Crystal & Symmetry & System & Method & Result \\
\hline
C$_3$H$_{16}$N$_6$O$_2$S$_3$ & C2/c, No. 15 & - & r2SCAN+rVV10 & calculated least direct gap 4.04 eV \\
Cu$_2$ZnSiSe$_2$Te$_2$ & Fmm2, No. 42 & -2% uniaxial strain parallel to [001] & PBEsol & energy relative to the unstrained cell 1.341 meV/atom; uniaxial stress, positive in tension -0.898 GPa \\